First-principles data

compound	method	remark	result
interface between AgMg (110) and Al-terminated 211 MAX-structured Ta$_2$AlC (0001)	r²SCAN+rVV10	-	work of separation W$_{sep}$ 2.53 J/m²; metal–substrate work of adhesion W$_a$ (not exceeding 2σ_metal) 2.18 J/m²; contact angle (CA) 0 °; metal–substrate distance 2.27 angstrom
orthorhombic MgGeN$_2$ (100)/Nowotny–Juza LiZnN (100) junction	r²SCAN+rVV10	-	work of separation W$_{sep}$ 1.70 J/m²; shortest nearest-neighbour distance across the interface 1.87 angstrom; interface dipole 0.28 eV
antifluorite Rh$_2$P (111)/apatite Ca$_5$P$_3$O$_{12}$F (11-20) junction	r²SCAN+rVV10	this method failed a lab check: work of separation	work of separation W$_{sep}$ 0.67 J/m²
rhombohedral Sb$_2$Te$_2$Se (0001)/zinc-blende BN (110) junction	r²SCAN+rVV10	-	work of separation W$_{sep}$ 0.35 J/m²; shortest nearest-neighbour distance across the interface 3.36 angstrom; interface dipole -0.17 eV